Simulation summary

A neutral vacancy on the selenium sublattice (V<sub>Se</sub>) in LaYGeSe (R3m) (28-atom cell) was studied in optB88-vdW, where its density of states within about 0.4 eV of the Fermi level equals 0.410 states/eV per atom.
A neutral vacancy on the hafnium sublattice (V<sub>Hf</sub>) in HfTiCu<sub>2</sub>Ge<sub>4</sub> (P4mm) (32-atom cell) was studied in optPBE-vdW, where its density of states within about 0.4 eV of the Fermi level equals 0.432 states/eV per atom.
Within r²SCAN, ZrTi4Pt (Cmmm) is found to have a density of states within about 0.4 eV of the Fermi level of 1.155 states/eV per atom and an energy of mixing from Ti5Pt and Zr5Pt in the Cmmm structure of 2.668 meV/atom.
Within LDA, Cu2Sb-type manganese aluminum germanide is found to have a density of states within about 0.4 eV of the Fermi level of 0.625 states/eV per atom, a spin polarisation near the Fermi level of -32.57 % and a largest spin moment on one atom of 1.950 μB. In the lab, MnAlGe (P4/nmm) shows an ordered moment of 1.7 μB (Cu2Sb type, for Mn, M(I) site).
A chlorine atom occupying an oxygen lattice site (Cl<sub>O</sub>) (next to 4 Ga) in CuGa<sub>5</sub>O<sub>8</sub> (F-43m) (1 in 16) was studied in HISS, where its density of states within about 0.4 eV of the Fermi level equals 0.010 states/eV per atom, its net spin moment of the cell equals 1 μB and its largest spin moment on one atom equals 0.288 μB.
Within GGA-PBEsol, SnHfGe2 (P3m1) is found to have a density of states within about 0.4 eV of the Fermi level of 0.282 states/eV per atom.
N substituting for C (next to 3 Hf and 3 Ti) in HfWTi2C4 (R-3m) (1 in 16) was studied in r²SCAN+SOC (remark: doubtful: the cells may differ in a second way, such as a distortion that only some of them made, so their differences needn't come from the stated change), where its density of states within about 0.4 eV of the Fermi level equals 0.219 states/eV per atom.
Y<sub>3</sub>Sb<sub>2</sub>Bi (P-3m1) was studied in HSE, where its density of states within about 0.4 eV of the Fermi level equals 0.105 states/eV per atom.
Within r²SCAN+SOC, Sb substituting for P (site 2 of 2) in ZrP (R3m) (1 in 14) is found to have a density of states within about 0.4 eV of the Fermi level of 0.317 states/eV per atom.
A nitrogen atom occupying an oxygen lattice site (N<sub>O</sub>) (3-fold site) in NaRuBi<sub>2</sub>O<sub>6</sub> (R3) (1 in 18) was studied in BLYP, where its density of states within about 0.4 eV of the Fermi level equals 0.423 states/eV per atom.
4Hc-tantalum diselenide (P6<sub>3</sub>mc) (+0.5% biaxial strain in the (0001) plane) was studied in HLE17, where its density of states within about 0.4 eV of the Fermi level equals 0.716 states/eV per atom.
A neutral Ti interstitial in Ti4N (Pm-3m) (35-atom cell) was studied in r²SCAN+D3(BJ)-ATM, where its density of states within about 0.4 eV of the Fermi level equals 0.883 states/eV per atom.